Calculated properties

Calculations on Ta3AlC2 in P63/mmc with r²SCAN + spin-orbit coupling (remark: The undoped crystal's own electrons and holes change the coefficient by 10 μV/K or more up to 10²⁰ per cm³ at 300 K, up to 10²¹ at 600 K and up to 10²¹ at 900 K, and the second set's often at heavier doping and lower temperature too. Those values, of which some even have their sign reversed, hang on the overlap, and on giving electrons and holes the same relaxation time. r2SCAN can close a real gap. HSE06 gives these bands no gap) yield a undoped Seebeck coefficient with scattering by density of states (600 K) of -3 μV/K. Calculations on tetragonal Ba3As2 (barium arsenide) in I-42d, tetragonal with HSE06 hybrid DFT yield a calculated band gap with spin-orbit coupling of 0.51 eV. With vdW-DF-cx, Reuss's bound, as under hydrostatic pressure, we obtain for hexagonal ReB4 (rhenium tetraboride) in P6_3/mmc, hexagonal a bulk modulus of 305 GPa. Calculations on triclinic BeCdGeS3O in P1, triclinic with DFT (PBEsol) yield a volume of 18.3 Å³ per atom. With r²SCAN+rVV10, we obtain for orthorhombic YbBr2 (ytterbium(II) bromide) in Pnnm, orthorhombic a field gradient Vzz (Yb) of -1.76 ×10²¹ V/m², a field gradient's asymmetry (Yb) of 0.49, a field gradient Vzz (Br) of -10.5 ×10²¹ V/m², a field gradient's asymmetry (Br) of 0.57, a quadrupole coupling size (Br) of 78.1 MHz and a highest NQR line (Br) of 41.1 MHz. With r2SCAN meta-GGA, we obtain for tetragonal Pd14InTe in P4/mmm, tetragonal an electrons per atom (filled shells, Pd 4d) of 9.3, a band centre from the Fermi level (filled shells, Pd 4d) of -2.48 eV, an electrons per atom (filled shells, In 5s) of 1.1, a band centre from the Fermi level (filled shells, In 5s) of -6.45 eV, an electrons per atom (filled shells, In 5p) of 1.9 and a band centre from the Fermi level (filled shells, In 5p) of -3.73 eV. With vdW-DF3-opt2, we obtain for hexagonal SrRuO3 (SRO) in P6_3mc, hexagonal a density of states within about 0.2 eV of the Fermi level of 0.670 states/eV per atom. Calculations on a 2D sheet of MgCl2 (magnesium chloride) (+0.5% biaxial strain in its plane) with HSE06 hybrid DFT (remark: without LO-TO splitting) yield a top optical phonon of 393 cm⁻¹. With r2SCAN meta-GGA, we obtain for Na2PdO2 in Cmc21 an electron density of states mass of 7.8 m_e, an effective density of conduction states at 300 K of 5.5e+20 per cm³, a distance to the next conduction band of 0.00 eV, a hole mass of 3.5 m_e, a hole density of states mass of 6.9 m_e and an effective density of valence states at 300 K of 4.5e+20 per cm³. With r2SCAN meta-GGA, we obtain for tetragonal Rb3SeF7 in P4/mbm, tetragonal a volume of 18.2 Å³ per atom. With HSE06 hybrid DFT, we obtain for the (011) surface of SrGe2O5 in C2/c (ending in O over O, O and SrO, from the bulk band edges) a surface ionization energy of 7.25 eV. Calculations on CdI2 on HfS3 with r²SCAN+rVV10 yield a binding energy of 12.6 meV/Å², a spacing of 3.60 Å and an interface dipole of 0.000644 eV. Calculations on tetragonal La2Mn2O3Se2 in I4/mmm, tetragonal with r2SCAN meta-GGA yield a field gradient Vzz (La) of 10.2 ×10²¹ V/m², a field gradient's asymmetry (La) of 0.00, a quadrupole coupling size (La) of 50.6 MHz, a highest NQR line (La) of 10.8 MHz, a field gradient Vzz (Mn) of -8.14 ×10²¹ V/m² and a field gradient's asymmetry (Mn) of 0.02. With HSE06 hybrid DFT, we obtain for K3La3ZrSe8 in R-3m a calculated least direct gap of 2.45 eV, a calculated band gap with spin-orbit coupling of 2.30 eV and a calculated least direct gap with spin-orbit coupling of 2.30 eV. Calculations on the Ga_Cu defect in tetragonal AgCuGa2Se4 in I-4, tetragonal (in the growth that favours it most) with r²SCAN with HSE06 band edges (remark: further charges may be stable) yield a formation energy with Fermi level in mid gap of 0.80 eV. With HSE06 hybrid DFT, we obtain for the Nb_La defect in amorphous La18.18Si18.18O63.64 (remark: this method failed its lab check; a learned potential made the glass) a standard deviation over sites of the transition level above valence band (+2/+1) of 0.15 eV, a standard deviation over sites of the transition level above valence band (+1/0) of 0.19 eV and a standard deviation over sites of the transition level above valence band (0/-1) of 0.25 eV.